[r²SCAN and r²SCAN+rVV10] Ba2SrCaSe4 [P2/m]: static dielectric constant ε_0 = 11.6
[DFT-PBEsol] CdScAsSe [R3m], on the lattice of CdYAsSe: static dielectric constant ε_0 = 13.7